Computed values

formula & theory & result \\
\hline
HKMG stack (NbN metal, 1.8 nm HfO$_{2}$ high-k, 1 nm SiO$_{2}$ IL) with 1 Al at the cap plane, 3 N at the O plane and 2 atom(s) missing from the second plane & DFT-PBEsol & work of separation W$_{sep}$ 6.40 J/m² \\
TiN-gated HfO$_{2}$/SiO$_{2}$ stack (t_HfO$_{2}$ = 2.57 nm, t_SiO$_{2}$ = 0.4 nm, Al ×2 and Zr ×1 in cap plane, V$_{O}$ ×3 in O plane, vacancy ×4 in contact plane) & PBEsol rigid separation & work of separation W$_{sep}$ 7.73 J/m² \\
Σ5(310) grain boundary in nickel with segregated boron & PBE & work of separation W$_{sep}$ 4.10 J/m²; grain-boundary segregation energy E$_{seg}$ -1.41 eV per solute; embrittling energy -0.682 eV per solute; segregation energy of the most weakly bound solute -1.41 eV \\